Computed values

crystal  space group  theory  remark  result
tetragonal GaAl2BN4  I-42m  DFT (PBEsol)  -  unit cell volume (Z = 2) 149.8 Å³
rhombohedral Bi3S4  R-3m  optB86b-vdW  -  volume of the conventional unit cell (hexagonal axes, 21 atoms) 550.2 Å³; volume per atom 26.20 Å³
hexagonal BaIn2O4  P6322  MACE-MPA-0 (machine-learned potential)  -  conventional cell volume (14 atoms) 282.4 Å³; volume per atom 20.17 Å³
tetragonal GaAs  P42/mnm  r²SCAN-L  -  unit cell volume 194.3 Å³; number of atoms in the cell 8; volume per atom 24.28 Å³
1T-PtSe2  P-3m1  rev-vdW-DF2  -  volume of the conventional unit cell 63.63 Å³; number of formula units Z 1; volume per atom 21.21 Å³
monoclinic ordered PtSe0.5Te1.5  C2/m  SevenNet-0 (machine-learned potential)  doubtful: it relaxed to a cell whose proportions differ from the given one's by over 8%  conventional cell volume (24 atoms) 614.3 Å³
trigonal ordered ZrSe1.2Te0.8  P-3m1  r²SCAN+rVV10  -  unit cell volume 415.4 Å³; number of atoms in the cell 15; volume per atom 27.69 Å³
rhombohedral CsAcS2  R3m  hybrid DFT (HSE06)  -  volume of the conventional unit cell (hexagonal axes, 12 atoms) 422.3 Å³
rhombohedral Au2PtZn4  R-3m  DFT (r2SCAN)  -  cell volume (hexagonal axes) 340.4 Å³; number of formula units Z 3
tetragonal TiGaAl2Sb4  P-4m2  DFT (PBE)  -  unit cell volume (Z = 1) 245.3 Å³; volume per atom 30.67 Å³
orthorhombic InAl2As3  Imm2  hybrid DFT (HSE06)  -  conventional cell volume (Z = 2) 294.2 Å³
Cu2Se3  Cmcm  rev-vdW-DF2  -  volume of the unit cell 425.5 Å³; number of atoms in the cell 20
rock-salt InAs  -  MS2  -  conventional cell volume (8 atoms) 180.3 Å³
TiNb  Pmm2  DFT (PBEsol)  -  unit cell volume 135.5 Å³; number of atoms in the cell 8
GaAl5N6  P3m1  PET-OMat-S+D3(BJ) (machine-learned potential)  -  unit cell volume (12 atoms) 127.3 Å³; volume per atom 10.61 Å³
orthorhombic SOF2  Pmn21  r²SCAN+rVV10  -  cell volume V 129.1 Å³; number of atoms in the cell 8